Calculated properties

compound	symmetry	system	lab value	functional	remark	result
TaSeO$_5$	P1, no. 1	mobile electrons	-	r2SCAN with spin–orbit coupling	-	Seebeck coefficient α for a doping density of 1e+18/cm³ at 600 K -658 uV/K; Seebeck coefficient α for a doping density of 1e+19/cm³ at 600 K -460 uV/K; Seebeck coefficient α for a doping density of 1e+20/cm³ at 600 K -268 uV/K; Seebeck coefficient α for a doping density of 1e+21/cm³ at 600 K -99 uV/K
Mg$_8$Ag$_7$Bi	P4/mmm, no. 123	-	-	DFT-r2SCAN	-	ΔH$_f$ -0.19 eV atom⁻¹
AlAs$_{1-x}$P$_x$ (x = 0.1875)/In$_x$Ga$_{1-x}$P (x = 0.625) (substrate: GaAs(001))	-	-	-	HSE06 with spin–orbit coupling	-	conduction-band offset (In$_{0.625}$Ga$_{0.375}$P minus AlAs$_{0.8125}$P$_{0.1875}$) -0.030 eV; valence-band offset (AlAs$_{0.8125}$P$_{0.1875}$ minus In$_{0.625}$Ga$_{0.375}$P) -0.184 eV; calculated bandgap of AlAs$_{0.8125}$P$_{0.1875}$ 1.959 eV; calculated bandgap of In$_{0.625}$Ga$_{0.375}$P 1.745 eV
BaAg$_2$Nb$_2$O$_7$	Imm2, no. 44	-	-	DFT-r2SCAN	-	distance to the convex hull 65 meV per atom; atomisation energy per atom 5.69 eV atom⁻¹; density ρ 6.23 g/cm3
hexagonal SmK3Si2O7	P6_3/mcm	-	-	DFT-r2SCAN	-	shear modulus G 43.3 GPa; tensile modulus 112 GPa; Poisson's ratio (μ) 0.29; density ρ 3.46 g/cm3; bulk modulus of elasticity 89.9 GPa; universal elastic anisotropy index 0.07
Y$_3$SnN	Pm$\bar{3}$m, no. 221	-	-	DFT-r2SCAN	-	bare Drude plasma energy 4.18 eV; lowest-energy plasmon 0.79 eV; optical transparency window width ΔE above the plasmon 0.00 eV; −ε$_1$/ε$_2$ at 633 nm 0.11; opaque-surface solar absorptance α$_{sol}$ 52 %; VLT (10 nm film) 53 %
magnesium telluride (MgTe)	R$\bar{3}$m, no. 166	+1% biaxial strain in the (0001) plane	-	rev-vdW-DF2	-	lowest q = 0 optical phonon frequency ν$_{opt}$ (minus sign if imaginary) 59.29 cm^-1
amorphous Hf$_{14.7}$Y$_{8.5}$Al$_{7.7}$Zr$_{5.9}$O$_{58.8}$N$_{4.4}$	-	-	-	r2SCAN+rVV10	a learned potential made the glass	density ρ 6.84 g/cm3
Co$_2$RhNi$_3$Cd$_6$	Immm, no. 71	-	-	DFT-PBEsol	-	net magnetization 0.02 Bohr magnetons per atom
Cd$_2$Co$_3$O$_8$	P$\bar{1}$, no. 2	-	-	r2SCAN+U	-	paramagnetic Curie–Weiss temperature -3.5 K
LaCo2GaN	Cmcm	-	-	DFT-r2SCAN	-	bulk elastic modulus 121 GPa
YFe	R-3m	-	-	r2SCAN+rVV10	-	calculated band-gap energy 0.00 eV
TiWCoPt	Pmmm, no. 47	Sc$_{Ti}$ defect, 1 in 8	-	DFT-PBEsol	-	substitutional energy 0.69 eV
magnesium antimonide (Mg$_3$Sb$_2$)	P$\bar{3}$m1, no. 164	Al$_{Mg}$ defect, site 2d at 1/3 2/3 0.37, in the growth that favours it most	-	r2SCAN+rVV10 with HSE06 band edges	-	E$_{form}$ at the VBM (q = +1) 0.01 eV; E$_{form}$ at the VBM (q = 0) 0.63 eV
LiTlSnBr4	P21/m	-	-	r2SCAN+rVV10	-	Tl 6s electron count per atom (filled states) 2.0; Tl 6s-band center vs. VBM (occupied states) -3.75 eV; Tl 6p electron count per atom (filled states) 0.8; Sn 5s electron count per atom (filled states) 1.9; Sn 5s-band center vs. VBM (occupied states) -4.86 eV; Sn 5p electron count per atom (filled states) 1.4
Mg$_4$NiZn	Fmmm, no. 69	Ga$_{Zn}$ defect, 1 in 4	-	HISS	-	DOS within ~0.4 eV of E$_F$ 0.296 states/eV per atom
Mn$_3$GeC(110) surface	Pm$\bar{3}$m, no. 221	terminated by a half-occupied layer of Mn, with MnGeC beneath	-	DFT-r2SCAN	-	vacuum work function 3.62 eV
Ca$_2$InNbO$_6$	P2$_1$/c, no. 14	at 600 K	-	DFT-r2SCAN	-	phononic part of the thermal conductivity 2.6 W/m-K; isotopically pure lattice thermal conductivity 2.6 W/m-K; lattice thermal conductivity of a polycrystal with 100 nm grains 2.3 W/m-K; thermal diffusivity due to phonons 0.83 mm²/s; volumetric specific heat at constant volume 3.11 MJ/(m³ K); heat-capacity-weighted phonon–phonon linewidth in per cent of frequency 6.2
CaSi2	P63mc	-	-	DFT-r2SCAN	-	(ρλ)_max (worst transport axis) 74.2 ×10⁻¹⁶ Ω m²
2H-aluminium phosphide	-	-	AlP (F-43m): smallest direct gap = 3.6 eV (298 K)	DFT-r2SCAN	-	calculated min. direct gap 2.91 eV
ZrSe$_2$O$_6$	P$\bar{3}$m1, no. 164	+1.5% biaxial strain in the (0001) plane	-	r2SCAN+D3(BJ)	-	strain perpendicular to the (0001) plane -2.261 %
Ta$_4$VB$_2$As	I4/mcm, no. 140	-	-	DFT-r2SCAN	-	net magnetization 0.00 Bohr magnetons per atom
Mn$_4$Co$_5$Ga(101) surface	P4/mmm, no. 123	MnCo-terminated, with MnCo and CoGa beneath	-	DFT-r2SCAN	-	mean of the two principal surface stresses (tension positive) 1.6 N/m
ZnIn$_5$S$_8$	F$\bar{4}$3m, no. 216	-	-	DFT-r2SCAN	metallic, and in good metals electrons carry most of the heat	Wiedemann–Franz electronic thermal conductivity at 300 K 10 W/m-K; K/G 3.56; longitudinal acoustic velocity 4.52 km s⁻¹; S-wave velocity V$_S$ 2.04 km s⁻¹; v$_m$ 2.30 km s⁻¹; characteristic Debye temperature Θ 242 K; minimum lattice thermal conductivity κ$_{min}$ 0.60 W/m-K
C12H14N2O10U	P-1	-	-	r2SCAN+rVV10	-	stiffness coefficient c$_{24}$ -1.9 GPa; stiffness coefficient c$_{25}$ -1.2 GPa; stiffness coefficient c$_{26}$ 0.6 GPa; stiffness coefficient c$_{34}$ 2.3 GPa; stiffness coefficient c$_{35}$ 2.0 GPa; stiffness coefficient c$_{36}$ 2.6 GPa
TiMoRu$_3$Ni$_3$	P4mm, no. 99	-	-	rVV10	-	DOS within ~0.2 eV of E$_F$ 0.841 states/eV per atom
RbBrF	I4/mmm, no. 139	on the lattice of RbIF	-	DFT-PBEsol	-	calculated direct band gap 2.121 eV
PbGeGa$_2$F$_{10}$	C2, no. 5	-	-	DFT (LDA)	-	average electron effective mass 0.62 m_0
orthorhombic zinc silicon nitride	-	-	ZnSiN2 (Pna21): refractive index = 2.205 (film, at 676.4 nm, along c, TE max guided mode, assumed to be n_z)	r2SCAN shifted to the HSE06 gap	-	long-wavelength limit of the optical refractive index n$_∞$ 2.10; optical permittivity ε$_{opt}$ 4.42; 589 nm refractive index 2.14; long-wavelength Δn 0.031; Δn at 589 nm 0.034; Abbe number V$_d$ 43
BaAgSb	I4$_1$md, no. 109	-	-	r2SCAN+rVV10	-	average electron effective mass 0.17 m_0
Rb$_2$AuAgSe$_2$	C2/m, no. 12	-	-	r2SCAN+D4	-	calculated band-gap energy 1.94 eV
La$_6$RuI$_{10}$	P$\bar{1}$, no. 2	-	-	r2SCAN+rVV10	-	distance to the convex hull 12 meV per atom; atomisation energy per atom 4.26 eV atom⁻¹; density ρ 5.17 g/cm3; formation energy with SOC -1.502 eV atom⁻¹